[r²SCAN] chromium iron arsenide (CrFeAs) (space group P-62m): unit cell volume (Z = 3) = 130.7 Å³
[r²SCAN] CrVO4-type AlPO4: unit cell volume = 231.8 Å³, number of formula units Z = 4
[LDA] GaAl3N3Bi (space group P3m1): unit cell volume = 114.9 Å³, number of atoms in the cell = 8
[MACE-MPA-0 (machine-learned potential)] Mg2Ge2Se2STe3 (space group Cm): unit cell volume = 532.5 Å³, number of atoms in the cell = 20, volume per atom = 26.63 Å³
[PBEsol] intermetallic Li5Cd4 (space group P-3m1): unit cell volume (Z = 1) = 160.6 Å³
[CHGNet 0.3.0 (machine-learned potential)] potassium niobium oxide (KNbO3) (space group Pm-3m): unit cell volume (5 atoms) = 66.80 Å³, volume per atom = 13.36 Å³
[r2SCAN+U] Mn6O5F7 (space group P1): unit cell volume (18 atoms) = 203.8 Å³
[r²SCAN] MnP4 (space group Cc): unit cell volume = 580.0 Å³, number of atoms in the cell = 40, volume per atom = 14.50 Å³